| formula | space group | functional | result |
|---|---|---|---|
| AlBO4Sr | Cccm | r²SCAN | cell volume V 798.0 Å³; number of formula units Z 8 |
| CTe3Zr5 | Pnma | PBEsol | volume of the conventional unit cell 788.8 Å³; number of formula units Z 4; volume per atom 21.91 Å³ |
| Hf4S5Se5Zr | Cm | r2SCAN+D3(BJ) | unit cell volume 715.1 Å³; number of formula units Z 2 |
| Au2Mg2SrZn2 | R-3m | r²SCAN | unit cell volume (hexagonal axes, Z = 3) 453.4 Å³; volume per atom 21.59 Å³ |
| RhPb2 | I4/mcm | r2SCAN+rVV10 | unit cell volume 261.2 Å³; number of atoms in the cell 12 |
| Ba3Ga12La5 | P-6m2 | r2SCAN+rVV10 | conventional cell volume (Z = 1) 560.2 Å³ |
| cubic CaO3Sn | - | WC | volume of the conventional unit cell 64.78 Å³; number of atoms in the cell 5 |
| Ir2MgMo | P4/mmm | LDA | cell volume (4 atoms) 57.84 Å³; volume per atom 14.46 Å³ |
| BeCu2GeTe4 | I-42m | r²SCAN | unit cell volume (16 atoms) 410.9 Å³ |
| Na8PdBi7Sb2 | Pmma | r2SCAN+rVV10 | cell volume (36 atoms) 960.1 Å³; volume per atom 26.67 Å³ |
| LaAu2ZnSn | F222 | MACE-MPA-0 (machine-learned potential) | conventional cell volume (Z = 4) 458.3 Å³ |
| BaCuSr2 | R-3m | r²SCAN | unit cell volume (hexagonal axes) 564.2 Å³; number of atoms in the cell 12; volume per atom 47.02 Å³ |